Task: estimate the HSE06 hybrid DFT result for Mg₂CuGaSe₄ (I-42m).
Answer: calculated band-gap energy 2.2 eV

Q: What does r2SCAN meta-GGA give for Sr2LuRuO6 (P21/c)?
A: The ρ_calc is 6.81 g/cm³, the energy relative to competing phases is -43 meV/atom and the energy of cohesion is 5.87 eV/atom.

Q: What does r2SCAN meta-GGA give for the 193Ir Mössbauer spectrum of Mg₂Ir₅ZnP₂ (P4/mbm)?
A: The mean isomer shift δ with respect to metallic iridium is -0.61 mm/s.

Task: estimate the DD-RSH-CAM result for a Fe substitutional on Zn in Ag₂ZnSiS₄ (Pc).
Answer: E(+1/0) - E_VBM 0.65 eV and E_CBM - E(+1/0) 2.89 eV